- alpha-MgH2: r2SCAN, quasi-harmonic to first order, at constant pressure r2SCAN isobaric heat capacity at 300 K 35.1 J/(mol K); vs expt.: heat capacity = 8.443 cal/(mol K) (298 K)
- Ca5Si2N6 in Cm, #8: PET-MAD, harmonic (on a structure that the potential relaxed and DFT didn't) ω_upper/ω_lower of the lowest phonon gap (MLIP, 1 if none) 1.08, vibrational zero-point energy calculated with a machine learning force field 72.3 meV per atom, harmonic lattice entropy at 298 K from ML force field phonons 235 J/(mol K), constant-volume heat capacity CV at 298 K (MLIP, harmonic approximation) 238 J/(mol K)
- BaSrBr4 in Pmc2_1, #26, element: Sr: r2SCAN+rVV10, harmonic, at constant volume harmonic heat capacity CV at 298 K (r2SCAN) 147.0 J/(mol K)
- hexagonal Laves phase MgIr2: PBEsol, quasi-harmonic to first order, at constant pressure, with the electrons' part, if any isobaric heat capacity Cp at 300 K (PBEsol) 73.5 J/(mol K)